[revPBE+D3] GaMnFe2 [Fm-3m]: ΔH_f = -0.15 eV/atom
[r2SCAN+rVV10] PtMg2O4 [P4322]: ΔH_f = -2.07 eV/atom
[r2SCAN+SOC] Sn2CuSb [R3m] (remark: doubtful: it includes the strain energy of another functional's geometry): ΔH_f = 0.17 eV/atom
[r2SCAN+U] WCs3F8 [I-42m]: ΔH_f = -3.00 eV/atom
[r2SCAN] RhY4Se3 [Cmmm]: ΔH_f = -1.72 eV/atom
[r2SCAN+rVV10] HfSnS3 [Pnma]: ΔH_f = -1.30 eV/atom
[r2SCAN] AgLaCa2F8 [I4/mmm]: ΔH_f = -3.78 eV/atom
[r2SCAN+U] Cu3Mn(PO4)4 [Pm]: ΔH_f = -1.78 eV/atom
[r2SCAN] SrLu3AlSiO9 [P21/c]: ΔH_f = -3.55 eV/atom
[LDA] Ba4CuAuBi2 [P4/mmm] (remark: doubtful: it includes the strain energy of another functional's geometry): ΔH_f = -0.67 eV/atom
[optB86b-vdW] Zr2C3 [Cmcm] (remark: doubtful: it includes the strain energy of another functional's geometry): ΔH_f = -0.18 eV/atom
[r2SCAN] Al3Au3La [Pmmn]: ΔH_f = -0.72 eV/atom
[PBEsol] MnRbSe2 [I-4m2]: ΔH_f = -0.62 eV/atom
[r2SCAN+rVV10] Rh3CaGe7 [R-3c]: ΔH_f = -0.49 eV/atom
[r2SCAN] AgInSe2O8 [C2/m]: ΔH_f = -0.88 eV/atom
[r2SCAN+rVV10] C16H10AuN6NaS6 [P21/c]: ΔH_f = 0.02 eV/atom